With r²SCAN, we obtain for C$_4$NbTi$_5$ (space group C2/m) a density of 5.13 g/cm³. With r2SCAN+U, we obtain for CaFeF5 (space group P21/c) a vibrational free energy (50 K) of 50 meV/atom, a vibrational free energy (100 K) of 48 meV/atom, a vibrational free energy (200 K) of 35 meV/atom, a vibrational free energy (298 K) of 13 meV/atom, a vibrational free energy (600 K) of -92 meV/atom and a vibrational free energy (1000 K) of -289 meV/atom. With HSE06, we obtain for the GeP$_4$SiZn$_2$ (001) surface (space group I$\bar{4}$) (terminated by half a layer of ZnGe, with 2 P beneath, from the bulk band edges) a surface ionization energy of 4.9 eV. With r2SCAN with the coupling to phonons, we obtain for BeLi (space group Fd$\bar{3}$m) (spin-orbit: if heavy) a Sommerfeld coefficient γ in r2SCAN, with any correction for spin-orbit coupling of 2.25 mJ/(mol K²). With r2SCAN+rVV10, we obtain for Tl2Cu2USe4 (space group C2/m) a volume of 25 Å³ per atom. With r²SCAN, we obtain for SrInTaO5 (space group C2/c) a strongest infrared line of 505 cm-1, a strongest infrared line's intensity of 1647 km/mol, a total infrared intensity of 9038 km/mol and a highest polar longitudinal frequency of 774 cm-1. Calculations on HgMnTe$_2$ (space group P3m1) (on the lattice of HgZnTe2) with PBEsol+DMFT yield a calculated band gap of 0.5 eV. Calculations on Ca$_2$In$_2$Ni (space group C2/m) with r²SCAN yield an interband ε2 (3 eV) of 6.5 and an interband ε2 (5 eV) of 4.3. Calculations on Ca$_2$Se$_3$Sr (space group Immm) with r2SCAN+rVV10 yield an energy above hull of 15 meV/atom, a cohesive energy of 4.75 eV/atom and a density of 4.10 g/cm³. With r2SCAN+rVV10, we obtain for CuF$_4$NO (space group C2/m) a density of 3.45 g/cm³, an energy above competing phases of -32 meV/atom and a cohesive energy of 3.41 eV/atom. With r²SCAN, we obtain for Co$_3$Ge (space group Cmcm) (remark: metallic, and in good metals electrons carry most of the heat) a bulk over shear modulus of 2.64, a longitudinal sound speed of 5.62 km/s, a transverse sound speed of 2.82 km/s, a mean sound speed of 3.16 km/s, a Debye temperature of 420 K and a minimum lattice thermal conductivity of 1.2 W/(m K). Calculations on Ba$_4$Ga$_2$S$_5$Te$_2$ (space group P4/mbm) with r2SCAN+rVV10 (remark: without LO-TO splitting) yield a highest zone-center phonon of 375 cm⁻¹. With r2SCAN with HSE06 band edges, we obtain for crystalline Nb$_3$W/a-ZrO$_2$, with 7 O/nm² at the interface (remark: a learned potential made the glass; doubtful) a hole barrier of 3.773 eV. With r2SCAN with HSE06 band edges, we obtain for the Mn$_\text{Ga}$ defect in Ga$_5$Lu$_3$O$_{12}$ garnet (site 24d at 0.38 0 0.25) a transition level above valence band (0/-1) of 3.34 eV and a transition level below conduction band (0/-1) of 1.87 eV. Calculations on NaCl (110) deposited on Ba$_2$ZnAs$_2$ (010) with r2SCAN+rVV10 yield a work of separation of 0.485 J/m², a shortest distance across of 2.83 Å and an interface dipole of 0.321 eV. Calculations on F$_6$MnZn (space group R$\bar{3}$) with HSE06 yield a calculated least direct gap of 4.82 eV. Calculations on PbTiO4 (space group I41md) with r2SCAN + SOC yield a undoped conductivity over relaxation time (900 K) of 0.00059 ×10¹⁸ per Ω m s. Calculations on Fe2CoPt (space group I4/mmm) with r²SCAN yield a nearest neighbours (Fe–Co) of 2.58 Å and a nearest neighbours (Fe–Pt) of 2.58 Å. With r²SCAN, we obtain for Ba4GaO (space group P21/m) a mean Bader basin volume (Ba) of 41.6 Å³, a mean Bader basin volume (Ga) of 59.3 Å³ and a mean Bader basin volume (O) of 18.6 Å³. With HSE06, we obtain for CdAlAsSe (space group R3m) a calculated least direct gap of 1.95 eV and a calculated band gap with spin-orbit coupling of 1.83 eV. With r²SCAN, we obtain for a (100) slab of BaBiCdF (about 9 Å thick (on the ordered crystal's own axes), with P for the outermost Bi) an ionization energy of 2.5 eV. Calculations on CuMnRhZn (space group I$\bar{4}$m2) with r²SCAN yield a reflectance (450 nm) of 61 %, a reflectance (550 nm) of 61 %, a reflectance (633 nm) of 65 % and a reflectance (650 nm) of 64 %. Calculations on Cl$_4$Cs$_2$Mg (space group I4/mmm) with PBEsol (remark: without LO-TO splitting) yield a highest zone-center phonon of 274 cm⁻¹. Calculations on the 119Sn nuclear gamma resonance (NGR) spectrum of CdScSn (space group Cmmm) with r²SCAN yield an isomer shift against CaSnO3 or SnO2 (Sn) of 2.02 mm/s, a quadrupole splitting (Sn) of -1.80 mm/s, a field gradient Vzz (Sn) of 20.9 ×10²¹ V/m² and a field gradient's asymmetry (Sn) of 0.46. Calculations on Cr$_4$HfNb (space group F$\bar{4}$3m) (+3% biaxial strain in the (110) plane) with MACE-MPA-0 (machine-learned potential) yield a lowest optical phonon at the zone centre (negative if imaginary) of 131.0 cm⁻¹. Calculations on AlCuSSe (space group I2$_1$2$_1$2$_1$) with r2SCAN with spin-orbit coupling yield a spin splitting at the valence edge in r2SCAN of 0.000 meV, a linear coefficient of the valence edge's spin splitting in r2SCAN of 0.07 eV Å, a share of Rashba's pattern in the valence edge's spins in r2SCAN of 0.00 %, a share of the valence edge's spins on one axis in r2SCAN of 47 % and an overall share of the valence edge's spins on one axis in r2SCAN of 47 %. With PBEsol, we obtain for MgO$_3$Pt (space group P6$_3$22) a static dielectric constant of 12. With HISS, we obtain for Al$_2$N$_5$Sc$_2$Y (space group R3m) (+1.5% biaxial strain in the (0001) plane) a volume of 11 Å³ per atom. Calculations on AlAuPt$_2$ (space group P4/mmm) with HSE12 yield a bulk modulus of 215 GPa. Calculations on Nb$_4$O$_5$ (space group P4$_2$/nmc) with r2SCAN+DMFT at 600 K yield a magnetic ions' share of the states at the poorer edge of the gap by DMFT, taken as 0 if there is no gap or a wide band sets it of 0.00 %. Calculations on LuZnAl (space group Imma) with PBEsol yield a phonon-limited resistivity at 300 K of 19 μΩ cm. With r²SCAN, we obtain for Ag$_6$Cu (space group C2/m) an interband ε2 (0.5 eV) of 21, an interband ε2 (0.75 eV) of 5.1, an interband ε2 (1 eV) of 1.9, an interband ε2 (1.25 eV) of 0.95, an interband ε2 (1.5 eV) of 0.55 and an interband ε2 (2 eV) of 0.46.